First-principles data

| Crystal | Symmetry | Theory | Ferromagnetic stabilization energy relative to the lowest competing magnetic order [meV per magnetic atom] |
|---|---|---|---|
| orthorhombic MnFeNi2B4 | Pmm2, no. 25 | r2SCAN | 10 |